Simulation summary

When β-Co is calculated with PBEsol, the unit cell volume (4 atoms) is 41.44 Å³. When YH2BO4 [Fdd2] is calculated with r2SCAN+rVV10, the volume of the unit cell is 528.6 Å³, the number of formula units Z is 8 and the volume per atom is 8.260 Å³.